Computed values

At the r2SCAN+U level, AlVWO6 (Cmmm) shows a volume per atom of 10.1 A^3/atom. At the r²SCAN level, Ba6Nb2O11 (P1) shows an electron–LO-phonon coupling constant α_e of 5.61 and an effective LO phonon energy ħω_LO of 55 meV. At the r²SCAN level, Ag5Pd4Pt (P-1) shows a stiffness coefficient c24 of -12.9 GPa, a stiffness coefficient c25 of 10.4 GPa, a stiffness coefficient c26 of 16.0 GPa, a stiffness coefficient c34 of 3.5 GPa, a stiffness coefficient c35 of -22.9 GPa and a stiffness coefficient c36 of 4.7 GPa. At the LAK level, Cd2MgS6Zn3 (10-10) (P31m) (5.9 Å film) shows a surface EA of 3.46 eV. According to r2SCAN+rVV10, Cl4F2In2Np (C2/m) has an electron effective mass of 25.00 mₑ. At the r²SCAN level, ScSnTi2 (Cmcm) shows a volume per atom of 20.5 A^3/atom. According to LDA+SOC, a freestanding sheet of At2Sn (two layers, parallel, At over Sn) has a calculated direct gap E_g,dir of 0.881 eV. According to vdW-DF-cx, Ir3Zn (P4/mmm) (remark: without LO-TO splitting) has an ω_max(Γ) of 216 cm⁻¹. At the r2SCAN+U shifted to the HSE06 gap level, AlBa2O6U (Fm-3m) shows an optical absorption edge at 10 μm⁻¹ (direct transitions only) of 5.32 eV, an absorption coefficient at 589 nm from direct transitions of 0.00 per μm and an ideal solar conversion efficiency of a 0.5 micron thick PV cell without phonon-assisted absorption of 0.0 %. At the r²SCAN level, MgNb2O9Ra3 (P-3m1) shows a volume per atom of 14.3 A^3/atom. According to r²SCAN, CuNi2Pd3 (P4/mmm) has a volume per atom of 13.0 A^3/atom. According to r²SCAN, CuIn4Pd15 (P4/mmm) has a volume per atom of 15.6 A^3/atom. According to r2SCAN+rVV10, Ba2SrAl2Sb4 (C2/m) has a minimum Al–Sb interatomic distance of 2.62 Å, a minimum Sr–Sb interatomic distance of 3.28 Å and a minimum Ba–Sb interatomic distance of 3.49 Å. According to BLYP, GaNb2P (R-3m) has a lowest Γ-point phonon frequency excluding acoustic modes (imaginary reported as negative) of 141.8 cm⁻¹. At the HSE06 + SOC level, electrons in C2H8Li2N10O3 (P-1) (remark: The electrons are so heavy that they may hop rather than move in bands, which the calculation assumes) shows a thermopower S with 1e+18 carriers/cm³ at 900 K of -739 uV/K, a thermopower S with 1e+19 carriers/cm³ at 900 K of -540 uV/K, a thermopower S with 1e+20 carriers/cm³ at 900 K of -341 uV/K and a thermopower S with 1e+21 carriers/cm³ at 900 K of -137 uV/K. According to HSEsol, Cu2LaO6Y (R32) has a volume per atom of 10.7 A^3/atom.